Simulation summary

With r²SCAN, we obtain for Mg3IrO6 (R-3, No. 148) a magnetic moment per atom of 0.0 Bohr magnetons per atom.